Task: estimate the DFT-r2SCAN result for Li2CoO2 [P-3m1].
Answer: volume 8.5 Å³ per atom